Simulation summary

compound	symmetry	functional	result
cubic perovskite AgNbO₃	-	DFT (r2SCAN)	conventional cell volume 62.16 Å³; number of atoms in the cell 5
Ni₁₆MnSn₁₅O₄₈	No. 146	r²SCAN+U	unit cell volume (hexagonal axes) 2654 Å³; number of atoms in the cell 240; volume per atom 11.06 Å³
ScPd2AgGa2	P-3m1	DFT-PBEsol	unit-cell volume (Z = 1) 95.81 Å³
La₃Au₅Si₂	No. 14	DFT (r2SCAN)	conventional cell volume (Z = 4) 922.8 Å³
Fe2CoGe	P4/mmm	optPBE-vdW	unit-cell volume (Z = 1) 47.70 Å³
W₂Si₂SeS₇	No. 7	HSE06+D3	cell volume (24 atoms) 535.4 Å³
Sc₂Cr₃Si₄	No. 92	DFT (r2SCAN)	unit cell volume 521.6 Å³; number of formula units Z 4
Cd2Hg2ZnTe5	R3m	DFT (LDA)	unit cell volume (hexagonal axes) 963.1 Å³; number of formula units Z 3
Ni3Fe2S2	R-3m	SevenNet-l3i5 (machine-learned potential)	unit cell volume (hexagonal axes) 265.4 Å³; number of atoms in the cell 21; volume per atom 12.64 Å³
Cd₂Zn₃S₄Se	No. 160	DFT-PBE	unit cell volume (hexagonal axes, 30 atoms) 695.1 Å³
Ti₅Ir	No. 12	r²SCAN+D3(BJ)-ATM	volume of the conventional unit cell 192.1 Å³; number of formula units Z 2
InAlP2	Cm	DFT-PBE	cell volume 188.0 Å³; number of atoms in the cell 8